Simulation summary

AlSnO3 (space group P-31m) by r²SCAN => volume of the conventional unit cell 138.1 Å³, number of atoms in the cell 10
CaMgS2O8 (space group P-3m1) by PBEsol => volume of the conventional unit cell (Z = 1) 147.8 Å³
BVO4 (space group I41/amd) by PET-OMAD-S (machine-learned potential) => volume of the conventional unit cell (24 atoms) 189.0 Å³
Sc2AlN3 (space group Immm) by PET-OMat-S (machine-learned potential) => volume of the conventional unit cell (12 atoms) 127.2 Å³
barium zincate (space group P3121) by PET-OMat-S+D3(BJ) (machine-learned potential) => volume of the conventional unit cell (12 atoms) 206.0 Å³
Zn2SnSe4 (space group P-42m) by r²SCAN => volume of the conventional unit cell 179.0 Å³, number of atoms in the cell 7
Hf3TiNb2N6 (space group P-3m1) by PBEsol => volume of the conventional unit cell 129.5 Å³, number of formula units Z 1
Ga2AlPAs2 (space group I-4m2) by PBE+D4 => volume of the conventional unit cell (Z = 2) 263.2 Å³
PtPdSi2 (space group Pmn21) by MACE-MPA-0 (machine-learned potential) => volume of the conventional unit cell (Z = 2) 119.6 Å³, volume per atom 14.95 Å³
Tl2PbCeI8 (space group P2/m) by r2SCAN+rVV10 => volume of the conventional unit cell (Z = 1) 542.0 Å³
Pb2Hg3SnS6 (space group P3m1) by optB88-vdW => volume of the conventional unit cell 288.7 Å³, number of atoms in the cell 12
LaSb9As (space group P4/nmm) by r2SCAN+rVV10 => volume of the conventional unit cell (22 atoms) 629.0 Å³, volume per atom 28.59 Å³
Nb3Te (space group Pm-3n) by r²SCAN => volume of the conventional unit cell (Z = 2) 146.4 Å³
KSrP (space group Pnma) by r2SCAN+rVV10 => volume of the conventional unit cell (12 atoms) 376.2 Å³
Ge5STe4 (space group R-3m) by SevenNet-l3i5 (machine-learned potential) => volume of the conventional unit cell (hexagonal axes) 767.4 Å³, number of formula units Z 3
HfVFeC (space group I4mm) by r²SCAN => volume of the conventional unit cell 103.7 Å³, number of atoms in the cell 8